DFT results

Compound & Symmetry & Functional & Result \\
\hline
In3ZnZr2 & Cmmm & r2SCAN & energy above hull 3 meV/atom; cohesive energy 3.74 eV/atom; states at Fermi level 0.41 per eV per atom; unenhanced Sommerfeld coefficient 5.82 mJ/(mol K²); density 7.87 g/cm³ \\
Al3Fe2Y3O12 garnet & - & r²SCAN+U & vibrational entropy (50 K) 10 J/(mol K); vibrational entropy (100 K) 58 J/(mol K); vibrational entropy (200 K) 192 J/(mol K); vibrational entropy (298 K) 320 J/(mol K); vibrational entropy (600 K) 612 J/(mol K); vibrational entropy (1000 K) 852 J/(mol K) \\
PbFCl-type CaHBr & - & r²SCAN+rVV10 & vibrational entropy (50 K) 9.0 J/(mol K); vibrational entropy (100 K) 27.9 J/(mol K); vibrational entropy (200 K) 56.7 J/(mol K); vibrational entropy (298 K) 76.5 J/(mol K); vibrational entropy (600 K) 118.5 J/(mol K); vibrational entropy (1000 K) 153.6 J/(mol K) \\
Sn2CuPtLa & P2_1/m & r2SCAN & energy above hull 1 meV/atom; cohesive energy 4.77 eV/atom; states at Fermi level 0.42 per eV per atom; unenhanced Sommerfeld coefficient 4.90 mJ/(mol K²); density 9.52 g/cm³; formation energy with spin-orbit coupling -0.758 eV/atom \\